First-principles data

Within DFT-HSE06, the (101̄0) face of K₆CoS₄ (potassium cobalt sulfide) (P6₃mc, #186) (outermost layer K, subsurface 2 K, from the bulk band edges) is found to have a surface IP of 3.13 eV. CeAg₂I₈ (cerium silver iodide) (C2/m, #12) was studied in r²SCAN+rVV10, where its energy above the hull (EAH) equals 59 meV per atom, its cohesive energy (E_coh) equals 2.67 eV/atom, its mass density equals 4.97 g/cm3 and its formation enthalpy with spin-orbit coupling equals -0.640 eV/atom. Mo migration by the interstitial mechanism in Si (Fd-3m) (diamond-cubic, charge 0) was studied in DFT-r2SCAN (remark: At the highest saddle the closed shell isn't the lowest electronic state; If the spin changes on the way, to 2 unpaired electrons, the barrier in r2SCAN could be as low as 2.26 eV; If the spin changes on the way, to 2 unpaired electrons, the barrier in HSE06 could be as low as 2.20 eV; If the spin changes on the way, to 4 unpaired electrons, the barrier in r2SCAN in the smaller cell could be as low as 2.32 eV), where its E_m (3D) equals 2.60 eV. the Pt-Pd compound PtPd₂ (Cmcm, #63) (-3% axial strain in the [001] direction) was studied in PET-OMat-S (machine-learned potential), where its frequency of the lowest Γ-point optical mode (negative values denote imaginary frequencies) equals 90.94 cm-1. Within r²SCAN+rVV10, amorphous As₂₄Ga₁₄Sb₁₄Se₄₈ (remark: a learned potential made the glass) is found to have an isochoric specific heat capacity from harmonic phonons at 100 K of 0.212 J/g·K, an isochoric specific heat capacity from harmonic phonons at 150 K of 0.253 J/g·K, an isochoric specific heat capacity from harmonic phonons at 200 K of 0.272 J/g·K, an isochoric specific heat capacity from harmonic phonons at 250 K of 0.282 J/g·K, an isochoric specific heat capacity from harmonic phonons at 300 K of 0.287 J/g·K and an isochoric specific heat capacity from harmonic phonons at 400 K of 0.293 J/g·K. Interstitial P (Pᵢ) in In₄As₃P (Pmm2, #25) was studied in r²SCAN+rVV10 with HSE06 band edges, where its no. of unpaired electrons for defect charge +1 equals 0.00 and its no. of unpaired electrons for defect charge 0 equals 1. C13H10N2O6 (P-1) was studied in DFT-HSE06, where its calculated E_g equals 3.19 eV. PuOBr₂ (Immm, #71) was studied in r²SCAN+rVV10, where its volume equals 27.5 Å^3/atom. Within DFT-r2SCAN, Cu7Ag (R-3m) is found to have a calculated E_g of 0.00 eV. the Sr-Mg-Au-Ga compound SrMg₂AuGa (I4mm, #107) was studied in DFT-r2SCAN, where its ħω_p equals 5.57 eV, its rms Fermi velocity ⟨v_F²⟩^(1/2) equals 6.76 ×10⁵ m/s, its interconnect figure of merit ρλ equals 11.5 ×10⁻¹⁶ Ω m², its lowest free-carrier plasma energy equals 5.43 eV, its ħω_p (max) equals 5.86 eV and its best-axis ρλ equals 11.1 ×10⁻¹⁶ Ω m². Within DFT-HSE06, ZrGe (zirconium germanide) (Cmcm, #63) is found to have a frequency of the lowest Γ-point optical mode (negative values denote imaginary frequencies) of 105.2 cm-1. Within PET-OMat-S (machine-learned potential), Rb2LiBi (Cmcm) (+2% biaxial strain in the (001) plane, other dimensions held) is found to have a ΔE vs. the undeformed cell of 2.570 meV per atom and a direction-averaged in-plane stress σ_ip (positive for tension) of 0.464 GPa. The (0001) face of InTi₄N₃ (indium titanium nitride) (P6₃/mmc, #194) (outermost layer Ti, subsurface N) was studied in DFT-r2SCAN, where its E_vac − E_F equals 4.80 eV. LaGaTe₃ (lanthanum gallium telluride) (P1̄, #2) was studied in r²SCAN+rVV10, where its mass density equals 6.24 g/cm3, its energy above the convex hull of competing phases equals 33 meV per atom, its cohesive energy (E_coh) equals 4.07 eV/atom and its DOS(E_F) equals 0.05 per eV per atom. Measurements on LaGaTe3 (hexagonal) find a density of 6.41 g/cm³ (X-ray density). Within DFT-r2SCAN, LiLaZn₂H₈ (lithium lanthanum zinc hydride) (P3̄, #147) is found to have an electron effective mass in the ab plane of 1.1 m_0 and a m_e*[001] of 4.2 m_0. GaSiAsTe (P3m1, #156) was studied in r²SCAN+rVV10 and r²SCAN, where its wavenumber ν̃ of the most intense IR line equals 340 cm-1, its infrared intensity I_IR of the strongest IR-active phonon equals 188 km/mol, its combined IR intensity of all vibrational modes equals 380 km/mol and its maximum polar LO phonon wavenumber equals 437 cm-1. the Mg-Zr-Pd compound Mg₂ZrPd₈ (C2/m, #12) was studied in DFT-r2SCAN, where its heat of formation equals -0.60 eV/atom. cadmium tin arsenide (110) [I4̄2d] with a silica (100) [I4̄2d] overlayer was studied in r²SCAN+rVV10, where its minimum atom–atom distance between film and substrate equals 1.78 Å. Y₂Os₂CGe₂ (C2/m, #12) was studied in BEEF-vdW, where its volume equals 17.8 Å^3/atom. Within r²SCAN+rVV10, SrCa3Pd2 (C2/m) is found to have a CIELAB lightness L* of 81, a colour parameter a* of -1, a b* value of 19 and a C* of 19. the Rh-Ag-Au compound RhAg₂Au₈ (C2/m, #12) was studied in DFT-r2SCAN, where its absorptive part of the interband relative permittivity at 0.5 eV equals 75, its absorptive part of the interband relative permittivity at 0.75 eV equals 40, its absorptive part of the interband relative permittivity at 1 eV equals 45, its absorptive part of the interband relative permittivity at 1.25 eV equals 36, its absorptive part of the interband relative permittivity at 1.5 eV equals 27 and its absorptive part of the interband relative permittivity at 2 eV equals 14. I4/mmm Ca4Sb2O(001) on Pnnm CaBr2(010) was studied in r²SCAN+rVV10 with HSE06 band edges, where its valence band offset of Ca₄Sb₂O with respect to CaBr₂ equals 3.61 eV and its conduction band offset of Ca₄Sb₂O with respect to CaBr₂ equals -0.91 eV. Within DFT-HSE06, Ga4Al2P4S3 (Cmc21) is found to have a heat of formation of -0.75 eV/atom. Within r²SCAN+U, MgF₂ (magnesium fluoride) (Pnma, #62) is found to have a total magnetic moment per atom of 0.00 μ_B/atom.